First-principles data

r²SCAN shifted to the HSE06 gap gives YTa3O9 (space group P21/m) an onset of direct absorption at 1 per μm of 5.09 eV, a calculated onset above band gap of 0.16 eV, an onset of direct absorption at 10 per μm of 5.25 eV, a direct absorption at 589 nm of 0.00 per μm and an efficiency of an ideal solar cell 0.5 μm thick by direct absorption of 0.0 %.
r²SCAN shifted to the HSE06 gap predicts that sodium hexafluoroplatinate(IV) (space group P42/mnm) has an onset of direct absorption at 1 per μm of 5.10 eV, a calculated onset above band gap of 0.17 eV, an onset of direct absorption at 10 per μm of 7.47 eV, a direct absorption at 589 nm of 0.00 per μm and an efficiency of an ideal solar cell 0.5 μm thick by direct absorption of 0.0 %.
r²SCAN shifted to the HSE06 gap gives potassium aluminium hydride (space group Pnma) an onset of direct absorption at 1 per μm of 6.48 eV, a calculated onset above band gap of 0.26 eV, an onset of direct absorption at 10 per μm of 6.61 eV, a direct absorption at 589 nm of 0.00 per μm and an efficiency of an ideal solar cell 0.5 μm thick by direct absorption of 0.0 %.
r²SCAN shifted to the HSE06 gap gives RbCdAlF6 (space group Imma) an onset of direct absorption at 1 per μm of 7.74 eV, a calculated onset above band gap of 0.99 eV, an onset of direct absorption at 10 per μm of 8.11 eV, a direct absorption at 589 nm of 0.00 per μm and an efficiency of an ideal solar cell 0.5 μm thick by direct absorption of 0.0 %.
r²SCAN+rVV10 shifted to the HSE06 gap gives (NO2)RuF6 (space group Cmmm) an onset of direct absorption at 1 per μm of 3.86 eV, a calculated onset above band gap of 0.00 eV, an onset of direct absorption at 10 per μm of 3.93 eV, a direct absorption at 589 nm of 0.00 per μm and an efficiency of an ideal solar cell 0.5 μm thick by direct absorption of 0.1 %.
r²SCAN shifted to the HSE06 gap predicts that Sm4Si2O7S3 (space group I41/amd) (remark: 4f levels left out) has an onset of direct absorption at 1 per μm of 3.89 eV, a calculated onset above band gap of 0.30 eV, an onset of direct absorption at 10 per μm of 4.34 eV, a direct absorption at 589 nm of 0.00 per μm and an efficiency of an ideal solar cell 0.5 μm thick by direct absorption of 0.2 %.
r²SCAN shifted to the HSE06 gap gives Ac2InSbO7 (space group Imma) an onset of direct absorption at 1 per μm of 3.92 eV, a calculated onset above band gap of 0.51 eV, an onset of direct absorption at 10 per μm of 4.94 eV, a direct absorption at 589 nm of 0.00 per μm and an efficiency of an ideal solar cell 0.5 μm thick by direct absorption of 0.2 %.
r²SCAN shifted to the HSE06 gap gives KH4C2PO6 (space group P21) an onset of direct absorption at 1 per μm of 7.16 eV, a calculated onset above band gap of 0.08 eV, an onset of direct absorption at 10 per μm of 7.60 eV, a direct absorption at 589 nm of 0.00 per μm and an efficiency of an ideal solar cell 0.5 μm thick by direct absorption of 0.0 %.